DFT results

We ran r²SCAN on the vacancy–Te complex (VAl–TeAs) in AlAs and found that its ΔE relative to the closest pair (lowest found, q = -2, d = 4.71 Å) is 0.82 eV.
When the Se–In complex (SeAs–InGa) in GaAs is calculated with r²SCAN, the ΔE relative to the closest pair (lowest found, q = +1, d = 4.7 Å) is 0.10 eV.
When Ag on Zn's site next to Ga on Zn's site in wurtzite ZnO (P63mc) is calculated with r²SCAN, the ΔE relative to the closest pair (lowest found, q = 0, d = 4.56 Å) is 0.19 eV.